Computed values

InSbO4 (P2_1/c), substitutional Mg on the In site, growth conditions most conducive to defect formation / r²SCAN with HSE06 band edges (remark: further charges may be stable) / formation energy (charge +1, Fermi level at VBM): 2.43 eV / formation energy (charge 0, Fermi level at VBM): 1.88 eV / formation energy (charge -1, Fermi level at VBM): 2.85 eV
chalcopyrite SnZnN2, H interstitial defect, growth conditions most conducive to defect formation / r²SCAN with HSE06 band edges / formation energy (charge +1, Fermi level at VBM): -0.46 eV / formation energy (charge 0, Fermi level at VBM): 0.71 eV
AlLa3O6 (Cmc2_1), substitutional N on the O site, Wyckoff site 4a, (x, y, z) = (0, 0.45, 0.69), atomic chemical potentials minimizing the defect formation energy / r²SCAN with HSE06 band edges (remark: further charges may be stable) / formation energy (charge +3, Fermi level at VBM): -2.62 eV / formation energy (charge +2, Fermi level at VBM): -1.35 eV / formation energy (charge 0, Fermi level at VBM): 1.80 eV / formation energy (charge -1, Fermi level at VBM): 4.23 eV
Ba2TiO4 (P21/c), Cr on Ti's site, in the growth that favours it most / r²SCAN with HSE06 band edges (remark: Its formation energy is below zero at every Fermi level, so either the crystal takes up this defect in bulk, or a competing phase that would limit it isn't listed) / formation energy (charge -4, Fermi level at VBM): 20.48 eV
CaFe2O4-type In2SrO4, substitutional N on the O site, 4c site (0.29, 0.25, 0.83), most favorable growth conditions for this defect / r²SCAN with HSE06 band edges / formation energy (charge +3, Fermi level at VBM): 0.02 eV / formation energy (charge 0, Fermi level at VBM): 2.68 eV / formation energy (charge -1, Fermi level at VBM): 4.60 eV
Mg3TeSe2 (Cc), H interstitial defect, growth conditions most conducive to defect formation / r²SCAN+rVV10 with HSE06 band edges / formation energy (charge +1, Fermi level at VBM): 0.55 eV / formation energy (charge -1, Fermi level at VBM): 3.50 eV
chalcopyrite CuBSe2, antisite B on the Se sublattice, growth conditions most conducive to defect formation / r²SCAN with HSE06 band edges (remark: further charges may be stable) / formation energy (charge +1, Fermi level at VBM): 2.83 eV / formation energy (charge 0, Fermi level at VBM): 3.09 eV / formation energy (charge -1, Fermi level at VBM): 3.18 eV / formation energy (charge -2, Fermi level at VBM): 4.86 eV / formation energy (charge -3, Fermi level at VBM): 6.64 eV
AlCuTeS (Cc), substitutional Mg on the Cu site, growth conditions most conducive to defect formation / r²SCAN with HSE06 band edges (remark: further charges may be stable) / formation energy (charge +1, Fermi level at VBM): -0.17 eV / formation energy (charge 0, Fermi level at VBM): 2.01 eV / formation energy (charge -1, Fermi level at VBM): 4.04 eV
ScY3O6 (Ia-3), substitutional Ni on the Sc site, growth conditions most conducive to defect formation / r²SCAN with HSE06 band edges / formation energy (charge +3, Fermi level at VBM): -0.01 eV / formation energy (charge +2, Fermi level at VBM): 0.48 eV / formation energy (charge +1, Fermi level at VBM): 0.23 eV / formation energy (charge 0, Fermi level at VBM): 1.80 eV / formation energy (charge -1, Fermi level at VBM): 3.58 eV / formation energy (charge -2, Fermi level at VBM): 8.21 eV
2H delafossite CoAgO2, interstitial O, growth conditions most conducive to defect formation / r²SCAN with HSE06 band edges (remark: further charges may be stable) / formation energy (charge 0, Fermi level at VBM): 3.46 eV / formation energy (charge -1, Fermi level at VBM): 5.89 eV
V2O11Se2 (C2/c), interstitial vanadium, in equilibrium with the host's decomposition products / r²SCAN with HSE06 band edges / formation energy (charge +3, Fermi level at VBM): -2.41 eV / formation energy (charge +2, Fermi level at VBM): -0.33 eV / formation energy (charge +1, Fermi level at VBM): 0.96 eV / formation energy (charge 0, Fermi level at VBM): 3.61 eV / formation energy (charge -1, Fermi level at VBM): 6.94 eV
Cu2ZrTe3 (C2/m), Sb on Te's site, site 4i at 0.25 0 0.22, in the growth that favours it most / r²SCAN+rVV10 with HSE06 band edges / formation energy (charge 0, Fermi level at VBM): 0.65 eV / formation energy (charge -1, Fermi level at VBM): 0.67 eV
ZnSiAsP (Cc), Si vacancy, growth conditions most conducive to defect formation / r²SCAN with HSE06 band edges (remark: further charges may be stable) / formation energy (charge +2, Fermi level at VBM): 1.61 eV / formation energy (charge +1, Fermi level at VBM): 1.86 eV / formation energy (charge 0, Fermi level at VBM): 2.31 eV / formation energy (charge -1, Fermi level at VBM): 4.05 eV / formation energy (charge -2, Fermi level at VBM): 5.12 eV / formation energy (charge -3, Fermi level at VBM): 6.50 eV
α-Tb2S3, Tb vacancy, 4c site (0.19, 0.25, 0.5), most favorable growth conditions for this defect / r²SCAN with HSE06 band edges (remark: further charges may be stable) / formation energy (charge +1, Fermi level at VBM): 1.38 eV / formation energy (charge -1, Fermi level at VBM): 3.17 eV / formation energy (charge -3, Fermi level at VBM): 4.77 eV
SmRbO2 (R-3m), substitutional Mg on the Sm site, growth conditions most conducive to defect formation / r²SCAN with HSE06 band edges (remark: further charges may be stable) / formation energy (charge +2, Fermi level at VBM): 0.51 eV / formation energy (charge +1, Fermi level at VBM): 1.32 eV / formation energy (charge 0, Fermi level at VBM): 1.98 eV / formation energy (charge -1, Fermi level at VBM): 3.25 eV
TiSrO3 (Imma), substitutional F on the O site, at (0.25, 0.51, 0.25), Wyckoff 8g, synthesis conditions most conducive to this defect / r²SCAN with HSE06 band edges (remark: By its imaginary polar vibration the perfect crystal would distort at 0 K, and these numbers are for the undistorted form) / formation energy (charge +1, Fermi level at VBM): -3.24 eV / formation energy (charge 0, Fermi level at VBM): 0.14 eV